Simulation summary

| Compound | Space group | System | Method | Remark | Result |
|---|---|---|---|---|---|
| YOF | Pnma | interstitial Y | r2SCAN with HSE06 band edges | - | transition level ε(0/−) measured from the VBM 5.93 eV; transition level ε(0/−) measured down from the CBM 0.72 eV |
| monoclinic HfO2 | - | magnesium-on-hafnium substitution neighboring a nitrogen-on-oxygen substitution | HSE | - | transition level ε(2+/+) measured from the VBM 1.99 eV; transition level ε(2+/+) measured down from the CBM 3.69 eV; transition level ε(+/0) measured from the VBM 2.22 eV; transition level ε(+/0) measured down from the CBM 3.47 eV; transition level ε(0/3−) measured from the VBM 2.57 eV; transition level ε(0/3−) measured down from the CBM 3.12 eV |
| AlTaO4 | Pbcn | interstitial Ta | r2SCAN with HSE06 band edges | further charges may be stable | transition level ε(0/−) measured from the VBM 4.09 eV; transition level ε(0/−) measured down from the CBM 0.87 eV |
| SnTiO3 | P21/m, monoclinic | native tin interstitial | r2SCAN+rVV10 with HSE06 band edges | further charges may be stable | transition level ε(4+/2+) measured from the VBM 1.05 eV; transition level ε(4+/2+) measured down from the CBM 2.03 eV; transition level ε(2+/+) measured from the VBM 1.87 eV; transition level ε(2+/+) measured down from the CBM 1.21 eV; transition level ε(+/0) measured from the VBM 2.22 eV; transition level ε(+/0) measured down from the CBM 0.86 eV |